First-principles data

crystal	space group	system	theory	remark	result
Mn3Rh4Pd2In2Sn	Pmmn	(001) surface, slab: large	RPBE	-	O adsorption energy (RPBE) 0.88 eV; CO adsorption energy (RPBE) -0.81 eV; RPBE adsorption energy difference ΔE_O − ΔE_CO 1.68 eV
Na$_2$TaW$_5$N$_8$	P$\bar{6}$m2	(0001) face	RPBE	-	O adsorption energy (RPBE) 1.35 eV
LiNi2Cu3	P4mm	(113) surface	RPBE	relaxed again to a volume 9% larger than its try's	O adsorption energy (RPBE) -0.021 eV
ordered Pt$_4$Ga$_{0.5}$Al$_{0.5}$Ge$_3$	Pm	(011) face, slab: large	RPBE	-	O adsorption energy (RPBE) 0.35 eV; CO adsorption energy (RPBE) -0.59 eV; RPBE adsorption energy difference ΔE_O − ΔE_CO 0.94 eV
cubic spinel LiRh$_2$O$_4$	-	(100) face	RPBE	-	O adsorption energy (RPBE) 1.79 eV; Cl adsorption energy (RPBE) -0.50 eV; ΔE_O* − ΔE_Cl* (RPBE) 2.29 eV
rock-salt MnN	Fm-3m	(100) surface	RPBE	-	O adsorption energy (RPBE) 1.75 eV